DFT results

MnFe2B4 (Immm) | r2SCAN meta-GGA | shear modulus G: 170 GPa | Young's modulus E: 411 GPa | Poisson's ratio (μ): 0.21 | density ρ: 6.28 g cm⁻³ | bulk modulus B: 231 GPa | universal anisotropic index: 0.18
ordered GeSe0.25Te0.75 (Pm), +1.6% uniaxial strain along [100] | r²SCAN+rVV10 | computed E_gap: 0.26 eV